Calculated properties

Task: estimate the HSE06 result for Y-site Ta in B₂C₂Y (space group I4/mcm) (1 of 8 replaced).
Answer: density of states N(E) averaged over approximately EF ± 0.4 eV 0.135 states/eV per atom

Q: What does PBEsol give for a neutral vacancy on the Cu sublattice (site 1 of 3) in Cu₉YZr₂ (space group R-3m) (36-atom supercell)?
A: The density of states N(E) averaged over approximately EF ± 0.4 eV is 0.855 states/eV per atom.